{"compound": "LiTiIrSn", "space_group": "F-43m, cubic", "method": "optPBE-vdW", "cell volume V (16 atoms) [Å³]": 253.3, "volume per atom [Å³]": 15.83}
{"compound": "Ti5Si2O", "space_group": "C2/m, monoclinic", "method": "DFT-r2SCAN", "unit-cell volume (16 atoms) [Å³]": 224.3}
{"compound": "VMoO5", "space_group": "P4/n, tetragonal", "method": "rVV10", "unit cell volume [Å³]": 186.5, "number of formula units Z": 2, "volume per atom [Å³]": 13.32}
{"compound": "FeNbSe4", "space_group": "P-6m2", "method": "rev-vdW-DF2", "unit cell volume [Å³]": 121.7, "number of atoms in the cell": 6}
{"compound": "Ge2Bi2Se5", "space_group": "Cm, monoclinic", "method": "DFT-r2SCAN", "cell volume [Å³]": 507.2, "number of formula units Z": 2}
{"compound": "CsAuF5", "space_group": "C2/m, monoclinic", "method": "PET-MAD-S 1.6 (machine-learned potential)", "cell volume [Å³]": 253.2, "number of atoms in the cell": 14}
{"compound": "CoHfSnO6", "space_group": "P21212, orthorhombic", "method": "r²SCAN+U+rVV10", "volume of the conventional unit cell (Z = 2) [Å³]": 197.5}
{"compound": "PdTl2F6", "space_group": "Fm-3m, cubic", "method": "DFT (LDA)", "volume of the conventional unit cell [Å³]": 556.7, "number of formula units Z": 4}
{"compound": "Nd2Ir3Pt", "space_group": "R-3m", "method": "MS-B86bl", "unit cell volume (hexagonal axes, Z = 3) [Å³]": 327.9}
{"compound": "YLuInF7", "space_group": "Amm2, orthorhombic", "method": "SevenNet-0 (machine-learned potential)", "unit-cell volume (20 atoms) [Å³]": 345.1}
{"compound": "Sc8AsP5S2", "space_group": "Immm, orthorhombic", "method": "DFT-r2SCAN", "unit cell volume (32 atoms) [Å³]": 599.2}
{"compound": "Co4AgIr", "space_group": "P4/mmm", "method": "DFT-PBEsol", "unit-cell volume (Z = 1) [Å³]": 72.61, "volume per atom [Å³]": 12.10}
{"compound": "Rb2MgZn2Se4", "space_group": "C2/m, monoclinic", "method": "DFT (LDA)", "unit cell volume [Å³]": 443.8, "number of formula units Z": 2}
{"compound": "CrRh8", "space_group": "I4/mmm, tetragonal", "method": "DFT-PBEsol", "cell volume V (18 atoms) [Å³]": 238.6}
{"compound": "RbAgSiH6", "space_group": "P312, trigonal", "method": "DFT-HSE06", "volume of the unit cell [Å³]": 127.8, "number of atoms in the cell": 9, "volume per atom [Å³]": 14.20}
{"compound": "InS", "space_group": "P-6m2, hexagonal", "method": "r²SCAN+rVV10", "volume of the unit cell (Z = 4) [Å³]": 210.6, "volume per atom [Å³]": 26.32}
{"compound": "PbCl2-type CaF2", "method": "DFT-HSE06", "unit cell volume (Z = 4) [Å³]": 150.8, "volume per atom [Å³]": 12.57}
{"compound": "LiLu2I3", "space_group": "I4/mmm, tetragonal", "method": "DFT-r2SCAN", "unit cell volume (12 atoms) [Å³]": 375.8, "volume per atom [Å³]": 31.32}
{"compound": "Ca5(BO3)3F", "space_group": "Cm, monoclinic", "method": "AM05", "conventional cell volume [Å³]": 452.5, "number of formula units Z": 2, "volume per atom [Å³]": 12.57}
{"compound": "Pd2CdIn2", "space_group": "P-3m1", "method": "DFT-PBEsol", "unit cell volume [Å³]": 97.10, "number of formula units Z": 1, "volume per atom [Å³]": 19.42}
{"compound": "NaO3", "space_group": "Imm2, orthorhombic", "method": "DFT-r2SCAN", "volume of the unit cell [Å³]": 98.56, "number of atoms in the cell": 8}
{"compound": "SrZnO2", "space_group": "P3121, trigonal", "method": "HISS", "volume of the unit cell [Å³]": 180.4, "number of atoms in the cell": 12}
{"compound": "Cs4IrSn8Sb", "space_group": "I4mm, tetragonal", "method": "r²SCAN+rVV10", "volume of the conventional unit cell [Å³]": 1221, "number of atoms in the cell": 28, "volume per atom [Å³]": 43.62}
{"compound": "PbFBr", "space_group": "C2/m, monoclinic", "method": "r²SCAN+rVV10", "volume of the unit cell [Å³]": 318.4, "number of atoms in the cell": 12, "volume per atom [Å³]": 26.53}
{"compound": "beta-In2Se3", "space_group": "R-3m", "method": "PBE+D3(BJ)", "cell volume (hexagonal axes) [Å³]": 374.2, "number of atoms in the cell": 15}
{"compound": "post-perovskite MgGeO3", "method": "DFT-r2SCAN", "unit-cell volume [Å³]": 181.8, "number of formula units Z": 4}
{"compound": "Ca6AgAu3", "space_group": "P21/m, monoclinic", "method": "DFT-r2SCAN", "cell volume (Z = 2) [Å³]": 583.8, "volume per atom [Å³]": 29.19}
{"compound": "SrCaTe2", "space_group": "P4/mmm, tetragonal", "method": "DFT-PBEsol", "unit cell volume (4 atoms) [Å³]": 134.9, "volume per atom [Å³]": 33.72}
{"compound": "YSnGe", "space_group": "Cmcm, orthorhombic", "method": "DFT (LDA)", "cell volume V (Z = 4) [Å³]": 267.3}
{"compound": "HfSi2O6", "space_group": "C222", "method": "DFT (LDA)", "unit cell volume (Z = 2) [Å³]": 301.8}
{"compound": "CaZnHgF6", "space_group": "Imm2, orthorhombic", "method": "SevenNet-l3i5 (machine-learned potential)", "cell volume V [Å³]": 240.1, "number of formula units Z": 2}
{"compound": "Y3Fe4Co9B2", "space_group": "P6/mmm, hexagonal", "method": "DFT-PBE", "volume of the unit cell (Z = 1) [Å³]": 234.9}